DFT results

r2SCAN predicts that Be$_4$ZnS$_5$ in P2$_1$ (remark: no self-trapped carrier was found) has a hole self-trapping energy of 0.00 eV.
r2SCAN predicts that K$_3$AgMg$_4$(AsO$_4$)$_4$·4H$_2$O in P1 has a hole self-trapping energy of 1.32 eV and a self-trapped hole level depth of 2.69 eV.